Cu2Ca6Si7 (C2/m, #12) by DFT-r2SCAN -> real part of the dielectric function at 633 nm 6.6, imaginary part of the relative permittivity at 633 nm 13
MgCu2F6 (Pnnm, #58) by DFT-r2SCAN -> incompressibility 58 GPa
Au5Pd5La2 (Pmmm, #47) by DFT-r2SCAN -> unscreened Drude plasma frequency ħω_p 4.14 eV, minimum unscreened ħω_p over polarizations 3.90 eV, lowest plasmon energy 23.54 eV, plasmonic figure of merit −ε′/ε″ at 633 nm 0.22, solar-weighted absorptance of an optically thick sample 39 %, luminous transmittance T_lum for a 10 nm thin film 23 %
orthorhombic perovskite InBiO3 (Pna21, #33) by DFT-r2SCAN (remark: with spin-orbit coupling) -> energy relative to competing phases 33 meV atom⁻¹
Ru(0001) on GeO2(0001) (quartz structure) by r2SCAN+rVV10 (remark: this method failed a lab check: a work of adhesion's change between two substrates) -> interfacial cleavage energy 1.55 J/m2, adhesion energy Wad (capped at twice the metal's surface energy) 1.55 J/m2, contact angle (CA) 121 deg
SnBa2Ge2 (Cmmm, #65) by DFT-r2SCAN -> shear modulus 25.8 GPa, Young's modulus 63.2 GPa, Poisson's ratio ν 0.23, theoretical density 5.66 g/cc, bulk modulus under hydrostatic loading 38.3 GPa, universal anisotropy index A^U 0.23
CuPtRhMg3Y3 (P-6, #174) by DFT-r2SCAN -> Vzz at the Rh nucleus 7.97 ×10²¹ V/m², asymmetry parameter of the electric field gradient at Rh 0.00, Vzz at the Cu nucleus 1.01 ×10²¹ V/m², asymmetry parameter of the electric field gradient at Cu 0.00, magnitude of e²qQ/h at the Cu site 5.36 MHz, position of the highest-frequency peak in the copper NQR spectrum 2.68 MHz
VInSbO6 (C2/c, #15) by r2SCAN+U -> elastic tensor component C44 75.1 GPa, elastic tensor component C55 81.2 GPa, elastic tensor component C66 99.3 GPa, elastic tensor component C15 -2.9 GPa, elastic tensor component C25 7.5 GPa, elastic tensor component C35 3.2 GPa